Computed values

Crystal & Symmetry & Method & Result \\
\hline
InSr$_2$TeS$_5$ & Cmc2$_1$ & r2SCAN+rVV10 & unit cell volume (Z = 4) 901.1 Å³; volume per atom 25.03 Å³ \\
RhPdCaGe$_2$ & I-4m2 & PET-OMat-S (machine-learned potential) & unit cell volume (Z = 2) 187.0 Å³ \\